- monoclinic Pt$_2$Sr$_3$Si$_4$ [#12]: r²SCAN DOS(E$_F$) (with SOC) 0.26 per eV per atom
- rhombohedral SnFe$_8$Hf$_3$ [#160]: r²SCAN DOS(E$_F$) (with SOC) 0.40 per eV per atom
- orthorhombic Hg$_2$AgPd$_3$ [#65]: r²SCAN DOS(E$_F$) (with SOC) 0.23 per eV per atom
- monoclinic Sn$_5$Ga$_2$Ca$_4$ [#10]: r²SCAN DOS(E$_F$) (with SOC) 0.27 per eV per atom